When C6H12Cl4N2O2Sn (#2) is calculated with r²SCAN+rVV10, the compression modulus is 12 GPa.
When V4Ga2C (#227) is calculated with r2SCAN, the occupation n_3d per V atom is 3.9, the occupied V 3d band centre relative to EF is -1.98 eV, the occupation n_4s per Ga atom is 1.1, the occupied Ga 4s band centre relative to EF is -7.26 eV, the occupation n_4p per Ga atom is 2.5 and the occupied Ga 4p band centre relative to EF is -3.24 eV.
We ran r²SCAN and r²SCAN+rVV10 on Ba2ZnP2 (#72) and found that its maximum polar-mode LO frequency ωLO is 283 1/cm.
We ran HSE06 on Sr_Ag in rhombohedral silver bismuth selenide (#166) (remark: further charges may be stable) and found that its (+/0) charge transition level above the VBM is 0.72 eV and its (+/0) charge transition level below the CBM is 0.00 eV.
We ran HSE06 on Ba2HfO4 (#55) and found that its high-frequency dielectric constant is 3.82, its refractive index (RI) is 1.96, its refractive index anisotropy (Δn) is 0.057, its R (below Eg) is 0.105 and its electronic polarizability is 13.6 Å³ per formula unit.
When spinel ZnV2O4 is calculated with PBEsol (remark: not the ground state), the formation energy is -2.08 eV atom⁻¹.
We ran HSE06 on V_S in MgZnSeS (#156) (remark: further charges may be stable) and found that its (2+/0) charge transition level above the VBM is 2.09 eV and its (2+/0) charge transition level below the CBM is 0.77 eV.
When InScAl3N5 (#160) (at the lattice parameters of InGaAl3N5) is calculated with PBE0, the calculated bandgap energy is 3.50 eV.
When C10H10AuClN2S2 (C2/c) is calculated with r²SCAN+rVV10, the average Bader volume per N atom is 13.2 Å^3, the average Bader volume per H atom is 5.5 Å^3, the average Bader volume per Au atom is 30.5 Å^3, the average Bader volume per C atom is 10.3 Å^3, the average Bader volume per S atom is 27.9 Å^3 and the average Bader volume per Cl atom is 36.4 Å^3.
We ran r²SCAN+U on Cu2ZnPtO4 (#65) and found that its average volume per atom is 11.6 Å3/atom.
When antiperovskite La3SnN is calculated with r²SCAN+rVV10, the PDOS(EF) of lanthanum 5d orbitals per eV per atom of La is 0.77, the PDOS(EF) of lanthanum 4f orbitals per eV per atom of La is 0.12, the PDOS(EF) of tin 5s orbitals per eV per atom of Sn is 0.012, the PDOS(EF) of tin 5p orbitals per eV per atom of Sn is 0.23 and the PDOS(EF) of nitrogen 2p orbitals per eV per atom of N is 0.054.
When TlSrFeCl5 (C2/c) is calculated with r²SCAN+U+rVV10, the average iron spin moment with its induced spin polarisation included is 4 μB.
When Cd_i in CdZnSe2 (#156) is calculated with r²SCAN+rVV10 with HSE06 band edges (remark: further charges may be stable), the zero-phonon transition energy for hole capture by the q = 0 defect is 1.55 eV, the relaxation energy E_rel (hole capture, initial charge 0) is 0.35 eV, the emission peak energy for radiative hole capture in charge state 0 is 1.20 eV and the PL FWHM (300 K, hole capture, initial charge 0) is 0.32 eV.
When Cs3SrPb2F9 (#164) is calculated with r2SCAN, the occupation n_2p per F atom is 5.7 and the fluorine 2p band centre (filled states only, valence band top at zero) is -3.21 eV.
When Na2LiInCl6 (R3) is calculated with PET-MAD-S 1.6 (machine-learned potential), the elastic stiffness coefficient c44 is 5.69 GPa, the maximum zone-centre phonon frequency ω_max of the modelled cell is 283.5 1/cm, the Hill-averaged Poisson ratio is 0.269, the polycrystalline longitudinal elastic wave velocity vl is 3.290 km s⁻¹, the vt (polycrystal) is 1.851 km s⁻¹ and the ΘD (elastic) is 209.3 K.
When Zr6CuZn5 (#71) is calculated with r2SCAN, the spectral reflectance R(λ) at 450 nm is 50 %, the spectral reflectance R(λ) at 550 nm is 56 %, the spectral reflectance R(λ) at 633 nm is 55 % and the spectral reflectance R(λ) at 650 nm is 54 %.